r²SCAN predicts that ZrRh6Zn5 (Cmmm) (remark: metallic, and in good metals electrons carry most of the heat) has a bulk-to-shear modulus ratio of 2.47, a longitudinal elastic wave velocity (vl) of 5.37 km/s, a S-wave velocity VS of 2.76 km/s, a mean acoustic wave velocity of 3.09 km/s, a Debye characteristic temperature of 382 K and a minimum phonon thermal conductivity of 1.0 W m-1 K-1.
r²SCAN gives Ca3MgPt3 (Cmcm) (remark: metallic, and in good metals electrons carry most of the heat) a bulk-to-shear modulus ratio of 2.39, a longitudinal elastic wave velocity (vl) of 3.80 km/s, a S-wave velocity VS of 1.97 km/s, a mean acoustic wave velocity of 2.20 km/s, a Debye characteristic temperature of 233 K and a minimum phonon thermal conductivity of 0.54 W m-1 K-1.
r²SCAN predicts that Sr2Cu4ZnSi3 (P-4m2) (remark: metallic, and in good metals electrons carry most of the heat) has a bulk-to-shear modulus ratio of 1.85, a longitudinal elastic wave velocity (vl) of 5.18 km/s, a S-wave velocity VS of 2.90 km/s, a mean acoustic wave velocity of 3.23 km/s, a Debye characteristic temperature of 371 K and a minimum phonon thermal conductivity of 0.91 W m-1 K-1.
r2SCAN+U predicts that LaY3Ti4O12 (Pm) has a bulk-to-shear modulus ratio of 2.59, a longitudinal elastic wave velocity (vl) of 7.12 km/s, a S-wave velocity VS of 3.60 km/s, a mean acoustic wave velocity of 4.03 km/s, a Debye characteristic temperature of 526 K and a minimum phonon thermal conductivity of 1.5 W m-1 K-1.
r²SCAN predicts that Y3RhPd2InSn2 (Amm2) (remark: metallic, and in good metals electrons carry most of the heat) has a bulk-to-shear modulus ratio of 2.51, a longitudinal elastic wave velocity (vl) of 4.45 km/s, a S-wave velocity VS of 2.27 km/s, a mean acoustic wave velocity of 2.54 km/s, a Debye characteristic temperature of 273 K and a minimum phonon thermal conductivity of 0.65 W m-1 K-1.
r2SCAN+rVV10 predicts that BaHfAs2 (R-3m) (remark: metallic, and in good metals electrons carry most of the heat) has a bulk-to-shear modulus ratio of 1.63, a longitudinal elastic wave velocity (vl) of 4.21 km/s, a S-wave velocity VS of 2.45 km/s, a mean acoustic wave velocity of 2.72 km/s, a Debye characteristic temperature of 272 K and a minimum phonon thermal conductivity of 0.57 W m-1 K-1.
r2SCAN+rVV10 predicts that La2CuBi4 (P-4m2) (remark: metallic, and in good metals electrons carry most of the heat) has a bulk-to-shear modulus ratio of 1.87, a longitudinal elastic wave velocity (vl) of 3.32 km/s, a S-wave velocity VS of 1.85 km/s, a mean acoustic wave velocity of 2.06 km/s, a Debye characteristic temperature of 199 K and a minimum phonon thermal conductivity of 0.41 W m-1 K-1.
r2SCAN+rVV10 predicts that BaPTe3 (P2_1/c) has a bulk-to-shear modulus ratio of 2.93, a longitudinal elastic wave velocity (vl) of 2.71 km/s, a S-wave velocity VS of 1.31 km/s, a mean acoustic wave velocity of 1.47 km/s, a Debye characteristic temperature of 134 K and a minimum phonon thermal conductivity of 0.28 W m-1 K-1.
r²SCAN predicts that La8Ge5Te (I-4) (remark: metallic, and in good metals electrons carry most of the heat) has a bulk-to-shear modulus ratio of 1.87, a longitudinal elastic wave velocity (vl) of 3.69 km/s, a S-wave velocity VS of 2.06 km/s, a mean acoustic wave velocity of 2.29 km/s, a Debye characteristic temperature of 220 K and a minimum phonon thermal conductivity of 0.45 W m-1 K-1.
r²SCAN predicts that Ta2FeIr9 (P4/mmm) (remark: metallic, and in good metals electrons carry most of the heat) has a bulk-to-shear modulus ratio of 1.67, a longitudinal elastic wave velocity (vl) of 5.41 km/s, a S-wave velocity VS of 3.12 km/s, a mean acoustic wave velocity of 3.46 km/s, a Debye characteristic temperature of 423 K and a minimum phonon thermal conductivity of 1.1 W m-1 K-1.
r²SCAN predicts that FeIr5 (Cmmm) (remark: metallic, and in good metals electrons carry most of the heat) has a bulk-to-shear modulus ratio of 1.71, a longitudinal elastic wave velocity (vl) of 5.36 km/s, a S-wave velocity VS of 3.07 km/s, a mean acoustic wave velocity of 3.41 km/s, a Debye characteristic temperature of 422 K and a minimum phonon thermal conductivity of 1.1 W m-1 K-1.
r²SCAN predicts that Mg4Ga5 (C2/m) (remark: metallic, and in good metals electrons carry most of the heat) has a bulk-to-shear modulus ratio of 2.36, a longitudinal elastic wave velocity (vl) of 4.41 km/s, a S-wave velocity VS of 2.29 km/s, a mean acoustic wave velocity of 2.57 km/s, a Debye characteristic temperature of 286 K and a minimum phonon thermal conductivity of 0.70 W m-1 K-1.
r²SCAN gives cotunnite-type calcium hydride a bulk-to-shear modulus ratio of 1.38, a longitudinal elastic wave velocity (vl) of 6.97 km/s, a S-wave velocity VS of 4.23 km/s, a mean acoustic wave velocity of 4.68 km/s, a Debye characteristic temperature of 612 K and a minimum phonon thermal conductivity of 1.7 W m-1 K-1.
r²SCAN gives CaY2Cu2AgIn3 (Amm2) (remark: metallic, and in good metals electrons carry most of the heat) a bulk-to-shear modulus ratio of 1.95, a longitudinal elastic wave velocity (vl) of 4.24 km/s, a S-wave velocity VS of 2.34 km/s, a mean acoustic wave velocity of 2.61 km/s, a Debye characteristic temperature of 277 K and a minimum phonon thermal conductivity of 0.63 W m-1 K-1.
r²SCAN predicts that LaRh2GeN (Cmcm) (remark: metallic, and in good metals electrons carry most of the heat) has a bulk-to-shear modulus ratio of 2.86, a longitudinal elastic wave velocity (vl) of 5.29 km/s, a S-wave velocity VS of 2.58 km/s, a mean acoustic wave velocity of 2.90 km/s, a Debye characteristic temperature of 341 K and a minimum phonon thermal conductivity of 0.91 W m-1 K-1.
r²SCAN predicts that Ba12Ag6In (Im-3) (remark: metallic, and in good metals electrons carry most of the heat) has a bulk-to-shear modulus ratio of 1.67, a longitudinal elastic wave velocity (vl) of 2.32 km/s, a S-wave velocity VS of 1.34 km/s, a mean acoustic wave velocity of 1.48 km/s, a Debye characteristic temperature of 126 K and a minimum phonon thermal conductivity of 0.23 W m-1 K-1.
r²SCAN gives PtZn7 (Fm-3m) (remark: metallic, and in good metals electrons carry most of the heat) a bulk-to-shear modulus ratio of 3.10, a longitudinal elastic wave velocity (vl) of 4.24 km/s, a S-wave velocity VS of 2.01 km/s, a mean acoustic wave velocity of 2.27 km/s, a Debye characteristic temperature of 280 K and a minimum phonon thermal conductivity of 0.79 W m-1 K-1.
r²SCAN predicts that SrScTiPt2 (I-4m2) (remark: metallic, and in good metals electrons carry most of the heat) has a bulk-to-shear modulus ratio of 3.04, a longitudinal elastic wave velocity (vl) of 4.00 km/s, a S-wave velocity VS of 1.91 km/s, a mean acoustic wave velocity of 2.15 km/s, a Debye characteristic temperature of 228 K and a minimum phonon thermal conductivity of 0.55 W m-1 K-1.
r2SCAN+rVV10 predicts that indium(I) sulfide (P31m) (remark: metallic, and in good metals electrons carry most of the heat) has a bulk-to-shear modulus ratio of 2.21, a longitudinal elastic wave velocity (vl) of 2.89 km/s, a S-wave velocity VS of 1.54 km/s, a mean acoustic wave velocity of 1.72 km/s, a Debye characteristic temperature of 175 K and a minimum phonon thermal conductivity of 0.39 W m-1 K-1.
r²SCAN gives Zr6CuAs2 (P-62m) (remark: metallic, and in good metals electrons carry most of the heat) a bulk-to-shear modulus ratio of 1.78, a longitudinal elastic wave velocity (vl) of 5.59 km/s, a S-wave velocity VS of 3.17 km/s, a mean acoustic wave velocity of 3.52 km/s, a Debye characteristic temperature of 388 K and a minimum phonon thermal conductivity of 0.91 W m-1 K-1.
r²SCAN gives Ba4Sc3O10 (I4/mmm) (remark: metallic, and in good metals electrons carry most of the heat) a bulk-to-shear modulus ratio of 2.36, a longitudinal elastic wave velocity (vl) of 5.71 km/s, a S-wave velocity VS of 2.97 km/s, a mean acoustic wave velocity of 3.33 km/s, a Debye characteristic temperature of 398 K and a minimum phonon thermal conductivity of 1.0 W m-1 K-1.
r²SCAN gives Zr6CoGe2 (P-62m) (remark: metallic, and in good metals electrons carry most of the heat) a bulk-to-shear modulus ratio of 2.34, a longitudinal elastic wave velocity (vl) of 5.22 km/s, a S-wave velocity VS of 2.72 km/s, a mean acoustic wave velocity of 3.04 km/s, a Debye characteristic temperature of 336 K and a minimum phonon thermal conductivity of 0.82 W m-1 K-1.
r²SCAN predicts that SrFe3Ge2 (P6_3/mmc) (remark: metallic, and in good metals electrons carry most of the heat) has a bulk-to-shear modulus ratio of 1.63, a longitudinal elastic wave velocity (vl) of 4.84 km/s, a S-wave velocity VS of 2.82 km/s, a mean acoustic wave velocity of 3.12 km/s, a Debye characteristic temperature of 357 K and a minimum phonon thermal conductivity of 0.86 W m-1 K-1.
r2SCAN+rVV10 predicts that BaP2 (P21/c) has a bulk-to-shear modulus ratio of 1.75, a longitudinal elastic wave velocity (vl) of 4.22 km/s, a S-wave velocity VS of 2.41 km/s, a mean acoustic wave velocity of 2.67 km/s, a Debye characteristic temperature of 267 K and a minimum phonon thermal conductivity of 0.56 W m-1 K-1.
r²SCAN predicts that Ba3Mg2 (P4/mmm) (remark: metallic, and in good metals electrons carry most of the heat) has a bulk-to-shear modulus ratio of 1.45, a longitudinal elastic wave velocity (vl) of 2.80 km/s, a S-wave velocity VS of 1.68 km/s, a mean acoustic wave velocity of 1.85 km/s, a Debye characteristic temperature of 153 K and a minimum phonon thermal conductivity of 0.26 W m-1 K-1.
r²SCAN gives Sc4CuAl3 (P4/mmm) (remark: metallic, and in good metals electrons carry most of the heat) a bulk-to-shear modulus ratio of 1.88, a longitudinal elastic wave velocity (vl) of 6.32 km/s, a S-wave velocity VS of 3.53 km/s, a mean acoustic wave velocity of 3.93 km/s, a Debye characteristic temperature of 440 K and a minimum phonon thermal conductivity of 1.1 W m-1 K-1.
r²SCAN gives Zr6CoSi2 (P-62m) (remark: metallic, and in good metals electrons carry most of the heat) a bulk-to-shear modulus ratio of 2.31, a longitudinal elastic wave velocity (vl) of 5.60 km/s, a S-wave velocity VS of 2.93 km/s, a mean acoustic wave velocity of 3.28 km/s, a Debye characteristic temperature of 365 K and a minimum phonon thermal conductivity of 0.89 W m-1 K-1.
r²SCAN gives Y4HfAs5 (I4/m) (remark: metallic, and in good metals electrons carry most of the heat) a bulk-to-shear modulus ratio of 1.44, a longitudinal elastic wave velocity (vl) of 5.22 km/s, a S-wave velocity VS of 3.13 km/s, a mean acoustic wave velocity of 3.46 km/s, a Debye characteristic temperature of 360 K and a minimum phonon thermal conductivity of 0.78 W m-1 K-1.
r²SCAN gives Y2TiS5 (Pnma) a bulk-to-shear modulus ratio of 1.90, a longitudinal elastic wave velocity (vl) of 6.12 km/s, a S-wave velocity VS of 3.40 km/s, a mean acoustic wave velocity of 3.79 km/s, a Debye characteristic temperature of 421 K and a minimum phonon thermal conductivity of 1.0 W m-1 K-1.
r²SCAN predicts that Sr2Co2Ge2N (C2/m) (remark: metallic, and in good metals electrons carry most of the heat) has a bulk-to-shear modulus ratio of 1.59, a longitudinal elastic wave velocity (vl) of 4.45 km/s, a S-wave velocity VS of 2.60 km/s, a mean acoustic wave velocity of 2.88 km/s, a Debye characteristic temperature of 323 K and a minimum phonon thermal conductivity of 0.76 W m-1 K-1.
r2SCAN+U gives TaMoO4 (Cmmm) a bulk-to-shear modulus ratio of 2.62, a longitudinal elastic wave velocity (vl) of 6.61 km/s, a S-wave velocity VS of 3.32 km/s, a mean acoustic wave velocity of 3.73 km/s, a Debye characteristic temperature of 485 K and a minimum phonon thermal conductivity of 1.4 W m-1 K-1.
r²SCAN predicts that ZrTaMoIr (F-43m) (remark: metallic, and in good metals electrons carry most of the heat) has a bulk-to-shear modulus ratio of 2.11, a longitudinal elastic wave velocity (vl) of 5.24 km/s, a S-wave velocity VS of 2.82 km/s, a mean acoustic wave velocity of 3.15 km/s, a Debye characteristic temperature of 365 K and a minimum phonon thermal conductivity of 0.92 W m-1 K-1.